We ran r²SCAN with HSE06 band edges on a nitrogen substitutional on oxygen (N_O) in tetragonal Zn2TiO4 (site 8d at 0.02 0.26 0.25) and found that its number of unpaired spins in charge state +1 is 2, its number of unpaired spins in charge state 0 is 1 and its number of unpaired spins in charge state -1 is 0.00. We ran r²SCAN with HSE06 band edges on a bismuth substitutional on lead (Bi_Pb) in cerussite (PbCO3) (remark: further charges may be stable) and found that its number of unpaired spins in charge state +1 is 0.00, its number of unpaired spins in charge state 0 is 1 and its number of unpaired spins in charge state -1 is 0.00. When N on Te's site in Mg3ZnTe4 in P-43m is calculated with r²SCAN+rVV10 with HSE06 band edges (remark: further charges may be stable), the number of unpaired spins in charge state 0 is 1 and the number of unpaired spins in charge state -1 is 0.00. When hydrogen in an interstitial position (H_i) in sphene (CaTiSiO5) in C2/c is calculated with r²SCAN with HSE06 band edges (remark: further charges may be stable), the number of unpaired spins in charge state +1 is 0.00 and the number of unpaired spins in charge state 0 is 1.